At the r²SCAN level, La2NiGa3 (space group Cm) shows a mean interband ε2 from 800 to 2500 nm of 32. At the r²SCAN+rVV10 level, Ba2AgGaN (space group P21/m) shows a mean interband ε2 from 800 to 2500 nm of 16. At the r²SCAN level, V3Mo2B6 (space group Cmmm) shows a mean interband ε2 from 800 to 2500 nm of 43. According to r²SCAN, RhPd3Pt4 (space group I4/mmm) has a mean interband ε2 from 800 to 2500 nm of 64. At the r²SCAN level, TiCo3Ga2 (space group P4/mmm) shows a mean interband ε2 from 800 to 2500 nm of 20. At the r²SCAN level, WAlGe (space group F222) shows a mean interband ε2 from 800 to 2500 nm of 8.1. At the r²SCAN level, Nb3Ru4Zn (space group I4/mmm) shows a mean interband ε2 from 800 to 2500 nm of 37. According to r²SCAN, Pd8Ga2Bi (space group C2/m) has a mean interband ε2 from 800 to 2500 nm of 36.